First-principles data

Q: What does r2SCAN+rVV10 give for Cs2MoO2S2 (P21/c)?
A: The E above hull is 7 meV atom⁻¹, the cohesive energy is 4.53 eV atom⁻¹ and the ρ is 3.85 g cm⁻³.

Task: estimate the r2SCAN result for Ti4SnPN2 (P-6m2).
Answer: plasma frequency ωp 3.82 eV, rms band velocity at the Fermi level 3.71 ×10⁵ m/s, figure of merit ρ0λ 14.9 ×10⁻¹⁶ Ω m², smallest intraband plasma frequency 2.31 eV, ωp,max 4.38 eV and ρλ along the most favorable axis 11.6 ×10⁻¹⁶ Ω m²

Q: What does time-dependent r2SCAN give for TbNbRu2 (Fm-3m)?
A: The position of the main maximum of −Im(1/ε) in TD-DFT is 20.8 eV.

Q: What does r2SCAN give for Sc3CuGe3 (C2/m)?
A: The elastic modulus c44 is 76.9 GPa, the elastic modulus c55 is 56.7 GPa, the elastic modulus c66 is 62.6 GPa, the elastic modulus c15 is -0.4 GPa, the elastic modulus c25 is 4.8 GPa and the elastic modulus c35 is -0.2 GPa.

Task: estimate the r2SCAN result for Zr3Ti2Ge3 (P63/mcm).
Answer: average interband contribution to Im(ε) in the 800–2500 nm range 27

Q: What does r2SCAN give for Sr2Pt4Al3Sn (P-4m2)?
A: The nearest-neighbour bond length d(Pt–Al) is 2.50 Å, the nearest-neighbour bond length d(Pt–Sn) is 2.65 Å and the nearest-neighbour bond length d(Sr–Pt) is 3.31 Å.

Q: What does HSE06 give for BaPd2Sn2 (C2/m) (+1.6% [100] uniaxial strain)?
A: The V/N is 25.5 Å3/atom.

Q: What does r2SCAN+U give for PuAm2O6 (P-3m1)?
A: The magnetic moment at the Pu site is 3.63 Bohr magnetons and the magnetic moment at the Am site is 4.89 Bohr magnetons.

Task: estimate the r2SCAN+rVV10 result for CaSb2 (C2/m).
Answer: ρ 5.11 g cm⁻³, ΔE vs. competing phases 102 meV atom⁻¹, cohesive energy 3.23 eV atom⁻¹ and total DOS at the Fermi energy 0.32 per eV per atom

Q: What does r2SCAN give for Ba2NiAgZn6 (Fm-3m)?
A: The unscreened free-electron (Drude) plasma energy is 3.93 eV, the ħω of the lowest plasmon is 10.41 eV, the solar energy absorption of an opaque layer is 46 %, the visible light transmission (VLT) through a 10 nm film is 18 % and the average interband contribution to Im(ε) in the 800–2500 nm range is 14.

Task: estimate the r2SCAN result for Ba6IrCu (R-3).
Answer: N_5d(EF) of Ba in states/(eV·Ba atom) 0.75, N_5d(EF) of Ir in states/(eV·Ir atom) 0.12 and N_3d(EF) of Cu in states/(eV·Cu atom) 0.027

Task: estimate the r2SCAN result for Y2CuGa (P21/m) (remark: metallic, and in good metals electrons carry most of the heat).
Answer: B/G 1.92, longitudinal elastic wave velocity (vl) 4.53 km/s, speed of sound (transverse waves) 2.51 km/s, average sound speed v_avg 2.80 km/s, Debye temperature 294 K and minimum lattice thermal conductivity 0.66 W/mK